First-principles data

Formula  Symmetry  System  Functional  Energy of the spin-disordered state relative to the magnetically ordered state [meV per spin]  Fraction of the local moment magnitude retained in the spin-disordered state [%]  P(spin-disordered) − P(spin-ordered) [GPa]
Fe2Mo3N6  P-31m  transition: Curie  r2SCAN  30  98  -0.4